Computed values

* RuBi4Br2 in C2/m: r2SCAN+rVV10 shifted to the HSE06 gap refractive index at 589 nm at 23° to the c axis 3.90, index of refraction at 589 nm along a principal axis tilted 63° from a 4.18, index of refraction along b at a wavelength of 589 nm 4.21
* La3Cu2Zn7 in R-3m: r2SCAN meta-GGA La 5d partial density of states at the Fermi level per eV per La atom 1.17, La 4f partial density of states at the Fermi level per eV per La atom 0.14, Cu 3d partial density of states at the Fermi level per eV per Cu atom 0.091, Zn 3d partial density of states at the Fermi level per eV per Zn atom 0.013
* FeCuAl2 in P4/mmm: r2SCAN + spin-orbit coupling magnetocrystalline anisotropy constant 0.22 MJ/m³, anisotropy energy E_ani 0.069 meV per magnetic atom
* Ti5ZnSn3 in P6_3/mcm: r2SCAN meta-GGA Ti–Zn nearest-neighbor distance 2.61 Å, Ti–Sn nearest-neighbor distance 2.79 Å, smallest titanium–titanium separation d_min 2.79 Å
* low-pressure Mg3BN3: r2SCAN meta-GGA 2p orbital population per B atom (occupied states) 1.5, B 2p-band center vs. VBM (occupied states) -4.67 eV, 2p orbital population per N atom (occupied states) 4.8, N 2p-band center vs. VBM (occupied states) -2.92 eV
* Sr2FeNbO6 in P2_1/c, (010)-oriented surface, 11.1 Å film: HSE06 hybrid DFT (remark: not the ground state) total magnetic moment per atom 0.50 μB/atom
* Co2Be9Al in P-4m2: r2SCAN meta-GGA modulus of elasticity in shear 154 GPa, Young's modulus 348 GPa
* SrSe in R3m: r2SCAN+rVV10 Sr–Se nearest-neighbor distance 3.10 Å